{"formula": "RbSn2(PO4)3", "sg": "R-3", "case": "C on O's site, site 18f at 0.04 0.22 0.2", "xc": "r2SCAN with HSE06 band edges", "E(−/2−) - E_VBM [eV]": 4.83, "E_CBM - E(−/2−) [eV]": 0.87}
{"formula": "Hf5In11", "sg": "P4mm, no. 99", "xc": "MACE-MPA-0 (machine-learned potential)", "Voigt–Reuss–Hill shear modulus [GPa]": 32.59, "VRH Young's modulus [GPa]": 86.54, "second-order elastic constant C11 [GPa]": 111.0, "second-order elastic constant C12 [GPa]": 74.09, "second-order elastic constant C13 [GPa]": 65.03, "second-order elastic constant C33 [GPa]": 123.1}
{"formula": "Be2SSe", "sg": "I-42d, no. 122", "case": "(100)-plane biaxial strain: -1%", "xc": "PET-OMAD-S (machine-learned potential)", "V/N [A^3/atom]": 15}
{"formula": "TlIn2PuI6", "sg": "R3", "xc": "r2SCAN+rVV10", "energy above the ground-state hull [meV/atom]": 55, "cohesive energy per atom [eV atom⁻¹]": 2.87, "density [g/cm³]": 5.29, "formation energy with SOC [eV atom⁻¹]": -0.824}
{"formula": "Ba5PBr5", "sg": "C2/m, no. 12", "xc": "r2SCAN+rVV10", "shortest Ba–P distance [angstrom]": 3.09, "shortest Ba–Br distance [angstrom]": 3.24}
{"formula": "Hf4AuPN2", "sg": "P-6m2, no. 187", "xc": "r2SCAN meta-GGA", "ρλ along the worst axis [×10⁻¹⁶ Ω m²]": 47.5}
{"formula": "AgAlP2S6", "sg": "Fdd2, no. 43", "case": "Br-for-S substitution (BrS), Wyckoff site 16b, x = 0.02, y = 0.24, z = 0.5", "xc": "r2SCAN with HSE06 band edges", "remark": "further charges may be stable", "ZPL energy for hole capture by the -1 charge state [eV]": 1.67, "Franck-Condon shift d_FC for capture of a hole by a center of charge -1 [eV]": 0.65, "average phonon energy for hole capture in charge state -1 [meV]": 25, "Huang–Rhys factor (lower bound) for hole capture in the -1 charge state": 25.8, "crossing-point barrier for nonradiative multiphonon hole capture by the center in charge state -1 [eV]": 0.40, "emission peak energy for radiative hole capture in charge state -1 [eV]": 1.02}
{"formula": "olivine-type LiCdPO4", "xc": "r2SCAN meta-GGA", "ΔE_f [eV atom⁻¹]": -2.3}
{"formula": "SrNiZn2", "sg": "Cmcm, no. 63", "xc": "r2SCAN meta-GGA", "shortest Ni–Zn distance [angstrom]": 2.46, "shortest Sr–Ni distance [angstrom]": 3.00}
{"formula": "MgNiSiO4", "sg": "Pnma, no. 62", "xc": "r2SCAN+U", "isochoric specific heat capacity (298 K) [J g⁻¹ K⁻¹]": 0.682}
{"formula": "V2ZnN", "sg": "R-3m, no. 166", "xc": "r2SCAN meta-GGA", "resistivity–mean free path product in the basal plane [10⁻¹⁶ Ω m²]": 12.64, "c-axis resistivity–mean free path product [10⁻¹⁶ Ω m²]": 9.669}
{"formula": "triclinic CaSi2O5", "xc": "r2SCAN meta-GGA", "average linear thermal expansion coefficient at 300 K [ppm/K]": 8.3, "mean coefficient of linear thermal expansion from 300 to 1000 K [ppm/K]": 9.9, "mean linear CTE at 300 K (full QHA) [ppm/K]": 8.6, "average Gruneisen parameter at 300 K": 1.13, "thermal pressure slope α_V·K_T at 300 K [MPa/K]": 2.9, "relative volume increase due to zero-point motion [% of volume]": 0.87}
{"formula": "zircon-type cerium(IV) silicate", "xc": "r2SCAN + spin-orbit coupling", "undoped thermopower at 900 K with ∇T along a [uV/K]": 1005, "thermopower S (undoped, c direction, 900 K) [uV/K]": 1013}
{"formula": "Fe5B12N12Se5", "sg": "P-1, no. 2", "case": "(001) surface", "xc": "r2SCAN meta-GGA", "surface energy [J/m^2]": 0.1}
{"formula": "2H-copper aluminum oxide", "case": "O self-interstitial (O_i), growth conditions giving the lowest defect formation energy", "xc": "r2SCAN with HSE06 band edges", "remark": "further charges may be stable", "E_form at the VBM (q = 0) [eV]": 2.00, "E_form at the VBM (q = -1) [eV]": 4.11, "E_form at the VBM (q = -2) [eV]": 6.64}
{"formula": "Si2N2O", "sg": "Cmc21", "case": "O on N's site", "xc": "HSE06 hybrid DFT", "total magnetic moment in charge state +1 [Bohr magnetons]": 0, "total magnetic moment in charge state -1 [Bohr magnetons]": 0}
{"formula": "SmHCl2", "sg": "R3m, no. 160", "xc": "HSE06 hybrid DFT", "remark": "4f levels left out", "computed lowest direct bandgap [eV]": 5.32}
{"formula": "Y5ZrIn6", "sg": "C2/m, no. 12", "xc": "r2SCAN meta-GGA", "zirconium electric field gradient (V_zz) [×10²¹ V/m²]": 1.36, "EFG asymmetry (Zr)": 0.47, "absolute value of eQV_zz/h at the zirconium nucleus [MHz]": 5.80, "frequency of the uppermost Zr NQR line [MHz]": 1.67}
{"formula": "Si3Nb4N7", "sg": "R-3m", "case": "at 6 GPa", "xc": "PET-OMat-S (machine-learned potential)", "V/N [A^3/atom]": 10}
{"formula": "cinnabar cadmium telluride", "case": "+2.4% biaxial strain parallel to (10-10), zero out-of-plane strain", "xc": "Stillinger-Weber (force field)", "softest optical mode frequency at q = 0 (negative if unstable) [cm-1]": 32.76}
{"formula": "Mn3Pt12Sn", "sg": "P4/mmm, no. 123", "xc": "r2SCAN meta-GGA", "V/N [A^3/atom]": 15}
{"formula": "Rh2Pd2Pt", "sg": "Cmcm, no. 63", "xc": "r2SCAN meta-GGA", "stiffness matrix element C11 [GPa]": 334, "stiffness matrix element C12 [GPa]": 186, "stiffness matrix element C13 [GPa]": 188, "stiffness matrix element C22 [GPa]": 305, "stiffness matrix element C23 [GPa]": 188, "stiffness matrix element C33 [GPa]": 334}
{"formula": "C28H20Br2HgN8O2", "sg": "P-1", "case": "Cl on O's site", "xc": "HSE06 hybrid DFT", "remark": "further charges may be stable", "E(+/0) - E_VBM [eV]": 0.87, "E_CBM - E(+/0) [eV]": 1.62}
{"formula": "Pr3NbO7", "sg": "Cmcm, no. 63", "case": "(110) surface, a half layer of O termination above O and, on the other side, a half layer of O termination above 3 O", "xc": "r2SCAN meta-GGA", "average surface formation energy [J/m^2]": 0.93, "half the trace of the mean surface stress tensor (tensile positive) [N/m]": 1.5}
{"formula": "Mn4Si5O15", "sg": "P-1, no. 2", "xc": "r2SCAN+U", "mean Bader effective charge Q_B of Mn [e]": 1.74, "mean Bader effective charge Q_B of Si [e]": 3.33, "mean Bader effective charge Q_B of O [e]": -1.58}
{"formula": "TaCoGe", "sg": "Pnma, no. 62", "xc": "r2SCAN meta-GGA", "volume-normalised absorption cross-section of a small spherical particle in water over 400–700 nm [μm²/μm³]": 12, "volume-normalised absorption cross-section of a small spherical particle in water over 700–1350 nm [μm²/μm³]": 3.9}
{"formula": "Tl2SiSeS2", "sg": "P-1", "xc": "r2SCAN+rVV10", "number of electrons in occupied 3p states per S atom": 4.6, "centre of gravity of the occupied S 3p states with respect to the top of the valence band [eV]": -2.83}
{"formula": "CaLaInAl", "sg": "F-43m, no. 216", "xc": "r2SCAN meta-GGA", "real part of the relative permittivity at 633 nm": -2.3, "imaginary dielectric function ε_2(633 nm)": 31}
{"formula": "Ba4PdP2", "sg": "I-42d, no. 122", "xc": "r2SCAN+rVV10", "phonon cutoff frequency [cm-1]": 251, "highest LO phonon frequency at Γ [cm-1]": 251, "average phonon frequency ⟨ω⟩ [cm-1]": 104, "θ_D (from mean phonon frequency) [K]": 199, "largest gap in the vibrational density of states (VDOS) [cm-1]": 12, "vibrational zero-point energy [meV/atom]": 19.3}
{"formula": "InAl2P3", "sg": "Imm2, no. 44", "case": "under 4 GPa pressure", "xc": "DD-RSH-CAM", "computed band gap [eV]": 2.2}
{"formula": "CsHoZnTe3", "sg": "Cmcm, no. 63", "case": "Zr-for-Ho substitution (ZrHo)", "xc": "r2SCAN+rVV10 with HSE06 band edges", "remark": "4f levels left out", "E(+/0) - E_VBM [eV]": 1.16, "E_CBM - E(+/0) [eV]": 0.91, "E(0/−) - E_VBM [eV]": 1.87, "E_CBM - E(0/−) [eV]": 0.20}
{"formula": "melt-quenched amorphous Ge25S48Te27", "xc": "r2SCAN+rVV10", "remark": "a learned potential made the glass; this method failed its lab check; its conductivities tend to be low", "Allen–Feldman thermal conductivity κ_AF at T = 600 K [W m⁻¹ K⁻¹]": 0.154}